{"compound": "TiCO₃", "space_group": "#167", "method": "r2SCAN+U+rVV10", "total magnetic moment per formula unit [μB]": 0.00}
{"compound": "NiMnP", "space_group": "#129", "method": "DFT (LDA)", "remark": "other calculations of this phase find no net moment", "total magnetic moment per formula unit [μB]": 3.07}
{"compound": "YAG (Y3Al5O12)", "space_group": "Ia-3d", "method": "DFT-r2SCAN", "total magnetic moment per formula unit [μB]": 0.00}
{"compound": "Pb₆Mn₆Lu", "space_group": "#191", "method": "DFT-PBE", "remark": "another spin order may be lower", "total magnetic moment per formula unit [μB]": 18.79}
{"compound": "GaTi₂", "space_group": "#194", "method": "DFT-r2SCAN", "total magnetic moment per formula unit [μB]": 0.74}
{"compound": "Re₂CoRa₄O₁₂", "space_group": "#166", "method": "r2SCAN+U", "total magnetic moment per formula unit [μB]": 3.00}
{"compound": "uranium diantimonide (USb₂)", "space_group": "#205", "method": "DFT-HSE06", "remark": "another spin order may be lower", "total magnetic moment per formula unit [μB]": 2.00}
{"compound": "Cu₁₆AgLa₇O₃₂", "space_group": "#3", "method": "r2SCAN+U", "remark": "the magnetic order is undecided", "total magnetic moment per formula unit [μB]": 6.00}